Simulation summary

Within r2SCAN+rVV10, C13H14Cl2SiZr (P-1) is found to have a G of 7.5 GPa, a Young modulus of 18.9 GPa, a transverse contraction ratio of 0.25, a ρ_calc of 1.80 g/cm3, a bulk modulus of 12.1 GPa and a universal anisotropy index A^U of 1.0.
Within r2SCAN meta-GGA, Ag6AuSb (P4/mmm) is found to have a G of 22.1 GPa, a Young modulus of 61.6 GPa, a transverse contraction ratio of 0.40, a ρ_calc of 10.9 g/cm3, a bulk modulus of 98.6 GPa and a universal anisotropy index A^U of 1.6.
Within r2SCAN meta-GGA, ScSbO4 (Pnc2, orthorhombic) is found to have a G of 87 GPa and a Young modulus of 226 GPa.
SrAg2SiTe4 (I222, orthorhombic) was studied in r2SCAN+rVV10, where its G equals 13.0 GPa, its Young modulus equals 34.6 GPa, its transverse contraction ratio equals 0.33, its ρ_calc equals 5.81 g/cm3, its bulk modulus equals 30.9 GPa and its universal anisotropy index A^U equals 1.1.
Ni4Ge5Te3 (P-1, triclinic) was studied in r2SCAN meta-GGA, where its G equals 37 GPa and its Young modulus equals 99 GPa.
Within r2SCAN meta-GGA, NiZnGa4 (I4/mcm, tetragonal) is found to have a G of 39 GPa and a Young modulus of 104 GPa.
FeIn(AsO4)2 (I-4m2) was studied in r2SCAN+U, where its G equals 64.3 GPa, its Young modulus equals 170 GPa, its transverse contraction ratio equals 0.32, its ρ_calc equals 5.42 g/cm3, its bulk modulus equals 155 GPa and its universal anisotropy index A^U equals 0.76.
Within r2SCAN+U, polar corundum FeGaO3 is found to have a G of 95 GPa and a Young modulus of 250 GPa.